{"formula": "Rb3Ce2MgS6", "sg": "C2/m", "xc": "r²SCAN+rVV10", "spin polarization P of the electric current [%]": 100}
{"formula": "Rb3Ce3GeS8", "sg": "R-3m", "xc": "r²SCAN+rVV10", "spin polarization P of the electric current [%]": 100}
{"formula": "Ca2IrO4", "sg": "I41/acd", "xc": "r²SCAN", "spin polarization P of the electric current [%]": -99}
{"formula": "Cu3Fe(PO4)4", "sg": "Pm", "xc": "r²SCAN+U", "spin polarization P of the electric current [%]": 51}
{"formula": "GdPuMn2As2O2", "sg": "P4mm", "xc": "r²SCAN", "spin polarization P of the electric current [%]": -100}
{"formula": "Li2V6O15", "sg": "C2/m", "xc": "r²SCAN+U", "spin polarization P of the electric current [%]": 100}